Simulation summary

Crystal  Symmetry  Theory  Result
Sc7Fe2Te2  Imm2, #44  r2SCAN  elastic constant (C11) 113 GPa; elastic constant (C12) 46.5 GPa; elastic constant (C13) 45.9 GPa; elastic constant (C22) 127 GPa; elastic constant (C23) 47.1 GPa; elastic constant (C33) 110 GPa
InGa6N7  R3  HSE06  density 6.298 g/cm³; mean distance to the nearest neighbour 1.958 Å; lattice constant a 8.537 Å; lattice constant c 7.911 Å; mean distance from the N site to its 4 nearest neighbours 1.979 Å
Cs2Li2US4  C2/m, #12  r2SCAN+rVV10  mean Bader charge (Cs) 0.79 e; mean Bader charge (Li) 0.87 e; mean Bader charge (U) 2.11 e; mean Bader charge (S) -1.36 e
ordered CdSe0.5S0.5  P3m1, #156  DD-r2SCANH with spin-orbit coupling  calculated band gap 2.02 eV